Computed values

| crystal | space group | theory | result |
|---|---|---|---|
| C16H16S8 | P2_1/c | r2SCAN+rVV10 | unit cell volume (Z = 2) 1029 Å³ |
| GeC | Pm | GGA-PBE | unit cell volume 101.6 Å³; number of formula units Z 4 |
| B2LiO6Ta | R-3 | HSE | unit cell volume (hexagonal axes, Z = 3) 300.0 Å³ |
| MoN2Ti | P6_3/mmc | GGA-PBE | unit cell volume 79.26 Å³; number of formula units Z 2 |
| Al2Ir | P4/mmm | r²SCAN | unit cell volume (Z = 1) 50.77 Å³ |
| AuVCl6 | P-1 | r2SCAN+rVV10 | unit cell volume (Z = 1) 181.3 Å³; volume per atom 22.66 Å³ |
| zinc-blende InSb | F-43m | r2SCAN+rVV10 | unit cell volume (8 atoms) 278.2 Å³; volume per atom 34.77 Å³ |
| InZrN2 | P4/mmm | GGA-PBEsol | unit cell volume (4 atoms) 49.86 Å³ |
| Al3Gd2Pd | P6_3/mmc | r²SCAN | unit cell volume (Z = 2) 237.4 Å³ |
| ordered Mg0.5Cd0.5Sn0.5Ge0.5O3 | R3 | GGA-PBEsol | unit cell volume (hexagonal axes, 30 atoms) 329.0 Å³; volume per atom 10.97 Å³ |
| Al4CCl6O | R3m | HSE06+D3 | unit cell volume (hexagonal axes) 984.8 Å³; number of atoms in the cell 36; volume per atom 27.36 Å³ |
| AgAu4PdSn2 | Pm | GGA-PBEsol | unit cell volume (Z = 1) 144.2 Å³ |